At the r²SCAN+rVV10 with HSE06 band edges level, BiCuO2 in P2_1/m shows a p type limit above valence band of 0.07 eV and a n type limit below conduction band of 0.23 eV.